Formula	Symmetry	Case	Theory	Result	measured
BBeBrO2	P21	-	r2SCAN+rVV10	volume 16.3 Å³ per atom	-
rock-salt niobium monocarbide	Fm-3m	under 5 GPa	DFT (PBEsol)	density of states within about 0.2 eV of the Fermi level 0.354 states/eV per atom; mean Fermi velocity 8.268 10⁵ m/s; Drude plasma energy (mean over directions) 7.665 eV; resistivity times mean free path, ρλ (mean over directions) 6.994 10⁻¹⁶ Ω m²	-
Au2CdIn2Bi intermetallic	R3m	-	r2SCAN meta-GGA	energy of formation -0.18 eV per atom	-
normal spinel magnesium aluminate	-	under biaxial strain of -4.5% in the (001) plane	DFT (PBEsol)	density 3.707 g/cm³; mean distance to the nearest neighbour 1.883 Å; shortest distance from O to its first shell of neighbours 1.877 Å; longest distance from O to its first shell of neighbours 1.954 Å; strain normal to the (001) plane 4.963 %	unstrained MgAl2O4 (spinel, Fd-3m): density = 3.583 g/cm³
rubidium potassium oxide (RbKO)	P-43m	-	r2SCAN meta-GGA	density 3.30 g/cm³; energy above competing phases 9 meV/atom; cohesive energy 2.58 eV/atom	-
cobalt hydride (Co5H)	P-1	transition: Curie	PBE force theorem, mean field	mean-field Curie temperature by the force theorem 1539 K	-
yttrium tungsten nitride (YWN3)	R3c	-	r2SCAN meta-GGA	net moment 0.00 μB per atom	-
nickel aluminum sulfide (NiAl2S4)	P3m1	-	r2SCAN meta-GGA	density 2.98 g/cm³; cohesive energy 4.39 eV/atom	-